First-principles data

cubic Sc4ZnMgSe8 (#216) by PET-MAD-S 1.6 (machine-learned potential) -> shear modulus (Hill average) 27.59 GPa, Young's modulus (Hill average) 72.06 GPa, highest zone-centre vibration of the computed cell 300.3 cm⁻¹, energy of mixing from MgSc2Se4 and ZnSc2Se4 in the Fd-3m structure 2.568 meV/atom, Poisson's ratio (Hill average) 0.306, longitudinal speed of sound in a polycrystal 4.741 km/s
monoclinic IrBaO3 (#15) by r²SCAN -> formation energy -1.8 eV/atom